{"compound": "La1 Sc1 Se4 Tl2", "space_group": "P2/m, no. 10", "system": "Hf_Sc, site fraction 1/4", "method": "optB86b-vdW", "remark": "doubtful: it includes the strain energy of another functional's geometry", "substitution energy [eV]": 1.5}
{"compound": "Ag1 O8 Te2 Y1", "space_group": "I-4, no. 82", "system": "Se_Te (site 1 of 2), site fraction 1/8", "method": "SG4", "substitution energy [eV]": 0.9}
{"compound": "orthorhombic RuB2", "system": "Ga_Ru, site fraction 1/8", "method": "DFT-HSE06", "substitution energy [eV]": 3.8}
{"compound": "As1 K1 Li2", "space_group": "Pmmn, no. 59", "system": "Zn_Li, site fraction 1/32", "method": "DFT-r2SCAN", "substitution energy [eV]": 1.5}